| compound | space group | method | result |
|---|---|---|---|
| C$_{8}$H$_{2}$O$_{3}$Cl$_{2}$ | C2/c | r2SCAN+SOC | r2SCAN+SOC band gap 2.75 eV |
| PrNiO$_{3}$ (praseodymium nickel oxide) | R-3c | r2SCAN+U | average imaginary part of the interband relative permittivity (800–2500 nm) 6.1 |